DFT results

1. yttrium zirconium telluride Y2ZrTe4 (#12): r2SCAN+rVV10 modulus of rigidity 28.5 GPa, E 72.0 GPa, Poisson's ratio 0.26, ρ_calc 5.95 g/cc, bulk modulus −V(∂P/∂V) 49.3 GPa, A_U 1.0
2. thiospinel CuTi2S4 (#227): r2SCAN modulus of rigidity 40.8 GPa, E 108 GPa, Poisson's ratio 0.32, ρ_calc 3.84 g/cc, bulk modulus −V(∂P/∂V) 99.7 GPa, A_U 0.11
3. Zn3Ni13O16 (Im-3m): r2SCAN+U modulus of rigidity 102 GPa, E 262 GPa
4. Sc2Ti2N3 (C2/m): r2SCAN modulus of rigidity 138 GPa, E 332 GPa
5. La3SeS2 (#164): r2SCAN+rVV10 modulus of rigidity 39.8 GPa, E 103 GPa, Poisson's ratio 0.29, ρ_calc 5.92 g/cc, bulk modulus −V(∂P/∂V) 83.3 GPa, A_U 2.9
6. Y4Ir2Pd intermetallic (#166): r2SCAN modulus of rigidity 39.2 GPa, E 104 GPa, Poisson's ratio 0.33, ρ_calc 8.81 g/cc, bulk modulus −V(∂P/∂V) 102 GPa, A_U 0.83
7. Pt3Si (Pnma): r2SCAN modulus of rigidity 48.6 GPa, E 136 GPa, Poisson's ratio 0.40, ρ_calc 17.2 g/cc, bulk modulus −V(∂P/∂V) 218 GPa, A_U 0.22; vs experiment: density = 17.19 g/cm³ (β, CFe3 type)
8. yttrium silicide Y10Si17 (#44): r2SCAN modulus of rigidity 66.2 GPa, E 159 GPa, Poisson's ratio 0.20, ρ_calc 4.23 g/cc, bulk modulus −V(∂P/∂V) 88.8 GPa, A_U 0.30